Calculated properties

| Formula | Symmetry | Functional | Remark | Result |
|---|---|---|---|---|
| PtCoNi<sub>2</sub>B<sub>2</sub> | Fmm2, No. 42 | LDA | another spin order may be lower | total magnetic moment 0.78 μB per formula unit |
| MnAlN2 | P3m1 | r2SCAN | the magnetic order is undecided | net moment 0.00 μB/formula unit |